{"compound": "sinoite (Si₂N₂O)", "system": "Al(Si)", "method": "HSE06", "remark": "shallow levels aren't counted", "highest stable q [e]": 1, "lowest stable charge state q_min [e]": -1}
{"compound": "bixbyite In2O3", "space_group": "Ia-3", "system": "Mg on In's site next to a vacancy of In", "method": "HSE06", "remark": "Mg_In–v_In(+2) can rearrange into a lower defect; the host may rearrange around Mg_In–v_In(+2); shallow levels aren't counted", "highest stable q [e]": 2}
{"compound": "hafnium zirconium oxide HfZrO₄", "space_group": "Pc, No. 7", "system": "Hᵢ–Ga(Hf) center, ordered alloy phase", "method": "HSE06", "remark": "shallow levels aren't counted", "highest stable q [e]": 1, "lowest stable charge state q_min [e]": -2}
{"compound": "monoclinic ZrO2", "space_group": "P21/c", "system": "Sc on Zr's site next to Sc on Zr's site", "method": "HSE06", "remark": "shallow levels aren't counted", "highest stable q [e]": 0, "lowest stable charge state q_min [e]": -2}
{"compound": "C", "space_group": "Fd-3m", "system": "As on C's site next to a vacancy of C", "method": "HSE06", "remark": "shallow levels aren't counted", "highest stable q [e]": 1, "lowest stable charge state q_min [e]": -1}
{"compound": "4H-SiC", "space_group": "P63mc", "system": "N on C's site next to a vacancy of C", "method": "HSE06", "remark": "shallow levels aren't counted", "highest stable q [e]": 3, "lowest stable charge state q_min [e]": -1}
{"compound": "monoclinic HfO₂", "system": "Si(Hf)–La(Hf) center", "method": "HSE06", "remark": "the host may rearrange around La_Hf–Si_Hf(+2); shallow levels aren't counted", "highest stable q [e]": 2}
{"compound": "BN", "space_group": "F-43m, No. 216", "system": "S(N)–C(N) center", "method": "HSE06", "remark": "shallow levels aren't counted", "highest stable q [e]": 1, "lowest stable charge state q_min [e]": 0}
{"compound": "beta-Si3N4", "space_group": "P63/m", "system": "Ge on Si's site next to a vacancy of N", "method": "HSE06", "remark": "shallow levels aren't counted", "highest stable q [e]": 3, "lowest stable charge state q_min [e]": -3}
{"compound": "cubic GaAs", "system": "N(As)–B(Ga) center", "method": "HSE06", "remark": "shallow levels aren't counted", "highest stable q [e]": 0}
{"compound": "wurtzite GaN", "space_group": "P63mc", "system": "Fe on Ga's site next to a vacancy of Ga", "method": "HSE06", "remark": "shallow levels aren't counted", "highest stable q [e]": 1, "lowest stable charge state q_min [e]": -3}